Computed values

LaRhS3 (space group Cmcm)
functional: r²SCAN
unit cell volume (Z = 4): 390.0 Å³

La2Pd5PtSi (space group Cm)
functional: SevenNet-l3i5 (machine-learned potential)
unit cell volume (Z = 2): 344.3 Å³

cubic ZrO₂
functional: PBEsol
unit cell volume (12 atoms): 130.1 Å³

Zn₃S₂Se (space group No. 36)
functional: r²SCAN
unit cell volume (Z = 4): 494.3 Å³

Nb₄Sb₂O (space group No. 187)
functional: MS2
unit cell volume (7 atoms): 128.7 Å³

wurtzite CdS (space group P63mc)
functional: WC
unit cell volume: 98.57 Å³
number of atoms in the cell: 4

PbIn₂ThTe₄ (space group No. 10)
functional: r2SCAN+rVV10
unit cell volume: 282.5 Å³
number of atoms in the cell: 8

TmAu₂ (space group No. 139)
functional: r²SCAN
unit cell volume: 120.0 Å³
number of formula units Z: 2

YZrS₂ (space group No. 194)
functional: r²SCAN
unit cell volume: 155.1 Å³
number of atoms in the cell: 8
volume per atom: 19.39 Å³

CsO3Cl (space group R3m)
functional: SevenNet-0 (machine-learned potential)
unit cell volume (hexagonal axes): 320.5 Å³
number of atoms in the cell: 15

Mg₇Zn (space group No. 187)
functional: BEEF-vdW
unit cell volume: 174.0 Å³
number of formula units Z: 1

NaCdO(OH) (space group Cmcm)
functional: r2SCAN+rVV10
unit cell volume (20 atoms): 223.0 Å³

Ga₃AlSbAs₃ (space group No. 6)
functional: MS-PBEl
unit cell volume (8 atoms): 196.7 Å³

Sb₂TeS₂ (space group No. 166)
functional: r2SCAN+rVV10
unit cell volume (hexagonal axes): 405.2 Å³
number of atoms in the cell: 15

Rb₂LiAu₃ (space group No. 164)
functional: PBE
unit cell volume: 202.3 Å³
number of atoms in the cell: 6

InAlBP₃ (space group No. 31)
functional: LDA
unit cell volume (12 atoms): 216.1 Å³

N (space group C2221)
functional: r2SCAN+D3(BJ)
remark: doubtful: two programs disagree under rev-vdW-DF2
unit cell volume: 155.9 Å³
number of atoms in the cell: 8
volume per atom: 19.49 Å³

CdSiN₂ (space group No. 160)
functional: PBE+D3(BJ)
unit cell volume (hexagonal axes): 146.4 Å³
number of atoms in the cell: 12
volume per atom: 12.20 Å³

Ta2WMo2 (space group C2/m)
functional: EAM (force field)
unit cell volume: 165.1 Å³
number of atoms in the cell: 10

VGe₂ (space group No. 139)
functional: optB88-vdW
unit cell volume (Z = 2): 92.73 Å³

α′H-Ca₂SiO₄ (space group No. 62)
functional: r2SCAN0
unit cell volume (Z = 4): 352.8 Å³
volume per atom: 12.60 Å³

TlBa2PaO6 (space group C2/m)
functional: r²SCAN
unit cell volume (Z = 2): 333.0 Å³

AlAsO₄ (space group No. 20)
functional: r²SCAN
unit cell volume: 364.1 Å³
number of atoms in the cell: 24

KCuZrSe₃ (space group No. 63)
functional: HSE06
unit cell volume: 589.7 Å³
number of atoms in the cell: 24
volume per atom: 24.57 Å³

PbVS2 (space group P63/mmc)
functional: r²SCAN
unit cell volume (Z = 2): 165.3 Å³

PbSiGe₂ (space group No. 1)
functional: PET-OMat-S (machine-learned potential)
unit cell volume (Z = 2): 216.2 Å³
volume per atom: 27.03 Å³

WOCl4 (space group I4)
functional: optB86b-vdW
unit cell volume: 279.0 Å³
number of formula units Z: 2

Fe₃Pd (space group No. 187)
functional: PBE
unit cell volume: 52.13 Å³
number of formula units Z: 1

Na₂LiTlCl₆ (space group No. 225)
functional: PBEsol
unit cell volume (Z = 4): 1016 Å³

ZrVW₂ (space group No. 123)
functional: HSE12
unit cell volume: 66.01 Å³
number of atoms in the cell: 4
volume per atom: 16.50 Å³

Sr₂MnWO₆ (space group No. 14)
functional: r2SCAN+U
unit cell volume: 259.4 Å³
number of formula units Z: 2

PdPtCu6 (space group Fm-3m)
functional: PBE
unit cell volume: 413.0 Å³
number of atoms in the cell: 32
volume per atom: 12.90 Å³